With r2SCAN meta-GGA, we obtain for tetragonal Mn2B a net magnetization of 0.02 μB per atom.
Calculations on Na5AuO4 (C2/m) (at 300 K) with r2SCAN meta-GGA yield a median heat-carrier MFP of 30 nm, a median v_g (heat carriers) of 2.7 km s⁻¹ and a median lifetime of heat-carrying phonons of 11 ps.